Calculated properties

crystal & space group & functional & shear modulus G [GPa] & elastic modulus (E) [GPa] & Poisson ratio (ν) & theoretical density [g/cm³] & bulk modulus (K) [GPa] & Ranganathan–Ostoja-Starzewski anisotropy index \\
\hline
Zn₉Zr₂Ca & R-3m & r²SCAN & 54.7 & 137 & 0.25 & 6.72 & 92.8 & 0.01 \\
CsAsOF₄ & P2₁/c & r²SCAN & 8.7 & 22.6 & 0.30 & 4.21 & 18.1 & 1.3 \\